Calculated properties

- Pb3SnHg2Te6 (P3m1): AM05 cell volume V (12 atoms) 375.8 Å³
- Bi2CuInO6 (Pbam): r2SCAN+rVV10 cell volume V (Z = 2) 275.2 Å³, volume per atom 13.76 Å³
- ordoñezite (zinc antimonate): r²SCAN cell volume V (Z = 2) 203.8 Å³
- UPdSb2 (P4/nmm): HSE (remark: not the ground state; doubtful) cell volume V 184.7 Å³, number of atoms in the cell 8
- ZrNb3O6 (R-3): r²SCAN cell volume V (hexagonal axes) 843.6 Å³, number of formula units Z 6
- Li7GaSi (P3m1): r²SCAN cell volume V (9 atoms) 139.2 Å³
- Rb2Nb40Sb11Te4I2 (Imm2): r2SCAN+rVV10 cell volume V (Z = 2) 2538 Å³, volume per atom 21.51 Å³
- Bi8Cu7RuO8Se8 (P-4m2): r²SCAN cell volume V (Z = 1) 560.3 Å³
- perovskite sodium iron trifluoride: r2SCAN+U cell volume V (20 atoms) 242.4 Å³, volume per atom 12.12 Å³
- Si2Ge3C (Imm2): r²SCAN cell volume V (Z = 2) 214.5 Å³
- CsK2TlCl4 (P2/m): GGA-PBEsol cell volume V 266.2 Å³, number of formula units Z 1
- AgH4WNS4 (I-4): LDA cell volume V 334.7 Å³, number of formula units Z 2, volume per atom 15.21 Å³